SevenNet-0 (machine-learned potential) predicts that the Mn-Cu-Al compound MnCu4Al5 (space group P4/mmm) has a cell volume (Z = 1) of 133.3 Å³ and a volume per atom of 13.33 Å³.
r2SCAN predicts that Ge9 La15 O1 (space group P6_3mc) has a cell volume of 1458 Å³, a number of atoms in the cell of 50 and a volume per atom of 29.17 Å³.
r²SCAN+rVV10 gives Cd1 Cl2 O2 Sn2 (space group C2/m) a cell volume (Z = 2) of 295.3 Å³.
PET-OMat-S (machine-learned potential) gives As2 Ga2 In1 P1 (space group P3m1) a cell volume of 296.6 Å³ and a number of formula units Z of 2.
optB88-vdW gives cubic germanium monosulfide (space group Fm-3m) a cell volume of 166.7 Å³ and a number of formula units Z of 4.
PBEsol gives Ge1 Pd4 Si2 Sn1 Zr4 (space group Pm) a cell volume (12 atoms) of 229.3 Å³.
PET-OMat-S+D3(BJ) (machine-learned potential) predicts that CdZn3S4 (space group P3m1) has a cell volume (8 atoms) of 166.5 Å³.
r2SCAN gives the scandium indium nitride ScIn2N3 (space group Cm) a cell volume (Z = 24) of 2032 Å³.
PET-OMat-S (machine-learned potential) predicts that zinc-blende SiGe (space group F-43m) has a cell volume of 175.6 Å³, a number of formula units Z of 4 and a volume per atom of 21.95 Å³.
r2SCAN gives FeB-type hafnium monosilicide (space group Pnma) a cell volume of 135.4 Å³ and a number of atoms in the cell of 8.
rev-vdW-DF2 predicts that As3 Ga5 Sb2 (space group Cm) has a cell volume of 524.2 Å³, a number of formula units Z of 2 and a volume per atom of 26.21 Å³.
r2SCAN gives the yttrium nickel germanide Y4Ni3Ge (space group Pmm2) a cell volume of 167.4 Å³ and a number of atoms in the cell of 8.